With PBEsol, with the gap widened to HSE06's, we obtain for B3 BeS (carriers: holes) an ion-clamped dielectric constant (Eg increased to the HSE06 value) of 4.8 and a static dielectric constant ε0 with a scissor correction to the HSE06 gap of 6.8.
Calculations on antifluorite Na2S [#225] (carriers: holes) with PBEsol, with the gap widened to HSE06's yield an ion-clamped dielectric constant (Eg increased to the HSE06 value) of 3.2 and a static dielectric constant ε0 with a scissor correction to the HSE06 gap of 6.2.
Calculations on 2H-LiTaSe2 (carriers: electrons) with PBEsol, with the gap widened to HSE06's yield an ion-clamped dielectric constant (Eg increased to the HSE06 value) of 11.5 and a static dielectric constant ε0 with a scissor correction to the HSE06 gap of 14.8.